Calculated properties

Calculations on ZrNi₂Ge [P6₃/mmc, #194] (under biaxial strain of +2.4% in the (0001) plane) with PBEsol+DMFT yield a γ_el of 9.200 mJ/(mol K²).
Calculations on Sc₂TaMn [Imm2, #44] with PBEsol+DMFT yield a γ_el of 8.896 mJ/(mol K²).